Computed values

gallium vanadium oxide (Ga<sub>4</sub>V<sub>2</sub>O<sub>9</sub>) [C2/m, no. 12] by harmonic phonons (r²SCAN, with PBEsol+U's Born charges) -> edge wavenumber ratio ν<sub>high</sub>/ν<sub>low</sub> for the first gap in the r2SCAN lattice vibration spectrum (1 in the absence of a gap) 1, r2SCAN zero-point vibrational energy 72.3 meV atom⁻¹, harmonic vibrational entropy at 298 K from r2SCAN 256 J/(mol K), harmonic vibrational heat capacity at 298 K calculated with r2SCAN 276 J/(mol K)